Computed values

YScPt6 in P4/mmm, #123 by r²SCAN -> Y-site V_zz 0.39 ×10²¹ V/m², EFG asymmetry parameter η at the Y site 0.00, Sc-site V_zz -0.29 ×10²¹ V/m², EFG asymmetry parameter η at the Sc site 0.00, abs(C_Q) for Sc 1.55 MHz, highest nuclear quadrupole resonance frequency of scandium 0.332 MHz